Computed values

We ran HSE06+D3(BJ) on hexagonal TiHfS₄ (#187) and found that its theoretical bandgap is 0.3 eV.

We ran PET-MAD-S 1.6 (machine-learned potential) on BaHgPH (P4/nmm) and found that its softest optical mode frequency at q = 0 (negative if unstable) is 39.09 1/cm.